CaCoNiBi2 (I-4m2)
functional: PBE
remark: another spin order may be lower
magnetic moment: 1.00 μB per formula unit

FePt2Cu (P4/mmm)
functional: r²SCAN
net magnetic moment: 0.00 μB per formula unit